Calculated properties

At the HSE06 level, FeHfCl6 (C2/c, no. 15) shows a high-frequency dielectric constant ε∞ of 3.26, a refraction index of 1.80, an optical anisotropy Δn of 0.144, a sub-gap reflectivity R of 0.082 and an electronic dipole polarizability of 20.3 Å³ per formula unit.

At the HSE06 level, Ba2MnO4 (I4/mmm, no. 139) shows a high-frequency dielectric constant ε∞ of 5.44, a refraction index of 2.33, an optical anisotropy Δn of 0.193, a sub-gap reflectivity R of 0.160 and an electronic dipole polarizability of 14.6 Å³ per formula unit.

According to r2SCAN, zinc selenide has a high-frequency dielectric constant ε∞ of 6.41, an ε_ion of 3.06, a refraction index of 2.53, an optical anisotropy Δn of 0.000, a sub-gap reflectivity R of 0.188 and an electronic dipole polarizability of 6.98 Å³ per formula unit. When ZnSe (F-43m) is measured, the electronic permittivity is 6.2 (zincblende, 300 K) and the refractive index is 2.42 (infrared).

According to HSE06, Li3Ga(BO3)2 (P-1, no. 2) has a high-frequency dielectric constant ε∞ of 2.60, a refraction index of 1.61, an optical anisotropy Δn of 0.078, a sub-gap reflectivity R of 0.055 and an electronic dipole polarizability of 9.66 Å³ per formula unit.

At the r2SCAN and r2SCAN+rVV10 level, SrCa2SnTe4 (P2/m, no. 10) shows a high-frequency dielectric constant ε∞ of 7.86, an ε_ion of 17.1, a refraction index of 2.80, an optical anisotropy Δn of 0.124, a sub-gap reflectivity R of 0.225 and an electronic dipole polarizability of 44.4 Å³ per formula unit.

According to HSE06, BaCrO4 (P21/c) has a high-frequency dielectric constant ε∞ of 3.22, a refraction index of 1.79, an optical anisotropy Δn of 0.078, a sub-gap reflectivity R of 0.081 and an electronic dipole polarizability of 9.87 Å³ per formula unit. Experiment gives BaCrO4 (hashemite, Pnma) a refractive index of 1.96 (at 589 nm, orthorhombic).

According to HSE06, Sr2PdH4 (Pnma, no. 62) has a high-frequency dielectric constant ε∞ of 5.58, a refraction index of 2.36, an optical anisotropy Δn of 0.049, a sub-gap reflectivity R of 0.164 and an electronic dipole polarizability of 14.6 Å³ per formula unit.

At the r2SCAN+rVV10 and HSE06 level, BaMnS2 (Pnma, no. 62) shows a high-frequency dielectric constant ε∞ of 5.07, a refraction index of 2.25, an optical anisotropy Δn of 0.034, a sub-gap reflectivity R of 0.148, an electronic dipole polarizability of 13.7 Å³ per formula unit and a highest infrared-active longitudinal optical mode frequency of 411 cm^-1.